Calculated properties

crystal & symmetry & system & method & result \\
\hline
In2HfSe3 & #11 & - & r2SCAN+rVV10 shifted to the HSE06 gap & refractive index n (λ → ∞) 3.60; electronic dielectric constant 13.0; index of refraction at 589 nm 4.36; zero-frequency electronic birefringence Δn(0) 0.305; 589 nm birefringence 0.924; energy at which direct absorption first reaches 1 per micrometre 0.73 eV \\
Sc2ZrS3 & #194 & neutral Sc interstitial (Sc_i), 36-atom host supercell & DFT-r2SCAN & density of states within about 0.4 eV of the Fermi energy 0.490 states/eV per atom \\